Calculated properties

DFT-r2SCAN predicts that Zr2RhCu (space group Fm-3m) has a ρ of 8.26 g/cc, a cohesive energy per atom of 5.63 eV atom⁻¹ and an electronic DOS g(EF) of 0.866 per eV per atom.
DFT-r2SCAN gives Os3ReB2 (space group #156) a ρ of 18.49 g/cc, an energy above the convex hull of competing phases of 38 meV atom⁻¹, a cohesive energy per atom of 7.58 eV atom⁻¹ and an electronic DOS g(EF) of 0.35 per eV per atom.
DFT-r2SCAN gives AuLi3C4 (space group #139) a ρ of 3.69 g/cc, an energy above the convex hull of competing phases of 358 meV atom⁻¹ and a cohesive energy per atom of 4.67 eV atom⁻¹.
DFT-r2SCAN gives Sr3SiO (space group Imma) a DOS effective mass of electrons mde of 0.32 m_e, an electron effective mass in the lightest direction of 0.20 m_e, an electron effective mass in the heaviest direction of 0.23 m_e, a splitting between the lowest and next conduction bands at the conduction band minimum of 0.02 eV, a density of states effective mass of holes mdh of 0.26 m_e and a mh* along the lightest direction of 0.17 m_e.
r2SCAN+rVV10 gives Li2FeCl4 (space group Cmmm) a ρ of 2.70 g/cc and a cohesive energy per atom of 3.62 eV atom⁻¹.
PBE+U gives Cr2Sb2Fe2O9 (space group #14) a heat of formation of -1.95 eV atom⁻¹.
r2SCAN, harmonic gives TaSmBa2O6 (space group #148) a frequency of the lowest-lying optic mode at the Brillouin-zone centre (r²SCAN, imaginary taken as negative) of 21 cm^-1, a highest zone-centre mode frequency from r²SCAN, neglecting LO–TO splitting of 807 cm^-1, a lowest r2SCAN phonon frequency at zone-boundary points q = G/2 (negative if imaginary) of 58 cm^-1, a largest-magnitude imaginary frequency in the r2SCAN phonon spectrum (shown as negative, 0 if none) of 0 cm^-1, a highest phonon frequency calculated with r2SCAN of 807 cm^-1 and a r2SCAN phonon frequency averaged over all modes of 270 cm^-1.
r2SCAN+U gives Mn2Tl2O7 (space group #227) a ρ of 8.58 g/cc and an energy above the convex hull of competing phases of -29 meV atom⁻¹.
DFT-r2SCAN gives Nb6SnTe (space group Pm-3) a volume of 18.4 Å³ per atom.
DFT-PBE gives Al3LaGe (space group #107) a ρ of 4.63 g/cc, an energy above the convex hull of competing phases of 35 meV atom⁻¹, a cohesive energy per atom of 4.05 eV atom⁻¹ and an electronic DOS g(EF) of 0.38 per eV per atom.
r2SCAN, of the electrons alone predicts that SnBaTl2Se4 (space group #121) has an index of refraction (n) of 2.746 and a n_max − n_min of 0.171.
DFT-HSE06 predicts that TlAsO4 (space group #82) has a calculated electronic band gap of 3.01 eV.
PET-OMat-S (machine-learned potential) predicts that MnSe (space group #194) (uniaxial strain ε = -0.5% along [0001]) has a frequency of the lowest Γ-point optical mode (negative values denote imaginary frequencies) of 130.3 cm^-1.
DFT-r2SCAN gives CuUPN (space group #129) an energy released on reaction with ice of 0.93 eV per molecule.
DFT-r2SCAN gives monoclinic Bi2Rh (-1.5% equibiaxial strain in (001)) a calculated electronic band gap of 0.00 eV. When unstrained Bi2Rh (phase not stated) is measured, the band gap is 0 eV (a metal, no gap).
r2SCAN+rVV10 gives Al8Ag4Cu (space group #107) a heat of formation of -0.03 eV atom⁻¹.